- GdO(OH) (space group R-3m): r2SCAN+rVV10 total spin moment 0.00 μB/formula unit
- Ta2Ge (space group Pnma): r2SCAN total spin moment 0.00 μB/formula unit
- tetragonal CdNa<sub>2</sub>SiO<sub>4</sub> (space group I-42m): r2SCAN total spin moment 0.00 μB/formula unit
- monoclinic Ir<sub>5</sub>Cs<sub>2</sub>O<sub>10</sub> (space group C2/m): r2SCAN (remark: the magnetic order is undecided) total spin moment 0.00 μB/formula unit
- tetragonal PrTeCl (space group P4/nmm): r2SCAN+rVV10 (remark: 4f moments left out) total spin moment 0.00 μB/formula unit
- rhombohedral Bi<sub>2</sub>Sn<sub>2</sub>SrAs<sub>2</sub> (space group R-3m): r2SCAN total spin moment 0.00 μB/formula unit
- cubic Ag<sub>7</sub>Pt (space group Fm-3m): r2SCAN total spin moment 0.00 μB/formula unit
- GaN: r2SCAN total spin moment 0.00 μB/formula unit
- orthorhombic TlCs<sub>3</sub>Cl<sub>4</sub> (space group Fmm2): r2SCAN total spin moment 0.00 μB/formula unit
- hexagonal Zn<sub>2</sub>Hf (space group P6<sub>3</sub>/mmc): PBEsol (remark: the magnetic order is undecided) total spin moment 0.00 μB/formula unit
- triclinic Ir<sub>2</sub>CoS<sub>5</sub> (space group P-1): r2SCAN+rVV10 total spin moment 0.99 μB/formula unit
- triclinic Sr<sub>7</sub>Ru<sub>12</sub>O<sub>40</sub> (space group P-1): r2SCAN total spin moment 0.00 μB/formula unit
- rhombohedral In<sub>2</sub>CaAs<sub>2</sub> (space group R-3m): r2SCAN total spin moment 0.00 μB/formula unit
- trigonal Nb<sub>2</sub>Cd<sub>4</sub>O<sub>9</sub> (space group P-3c1): r2SCAN total spin moment 0.00 μB/formula unit
- tetragonal HgSe (space group I4): r2SCAN total spin moment 0.00 μB/formula unit
- tetragonal Ni<sub>9</sub>Pt<sub>2</sub>Pd (space group P4/mmm): LDA total spin moment 7.38 μB/formula unit